{"formula": "Mg3NiO4", "sg": "I4/mmm", "case": "double counting: following, bands: r2scan, kelvin: 600", "xc": "r²SCAN+DMFT at 600 K", "proportion of the DMFT states at the poorer bandgap edge belonging to one kind of magnetic ion [%]": 62}